At the HSE06 level, Nb_Hf in BaHfN2 (space group P4/nmm, No. 129) shows a (+/0) donor level above the valence band of 2.08 eV and a (+/0) donor level below the conduction band of 0.21 eV.

According to r2SCAN+rVV10 with HSE06 band edges, N_S in Rb2AgNbS4 (space group Fddd, No. 70) (optimal growth conditions for forming the defect) (remark: further charges may be stable) has a formation energy at the VBM for charge state 0 of 3.33 eV and a formation energy at the VBM for charge state -1 of 4.64 eV.

At the Hartree-Fock level, MgZnCdSnSe4 (space group I-4, No. 82) shows a calculated Eg of 6.51 eV.

According to r2SCAN, Cu2CdSiO4 (space group Ama2) has a ΔEf of -1.35 eV atom⁻¹.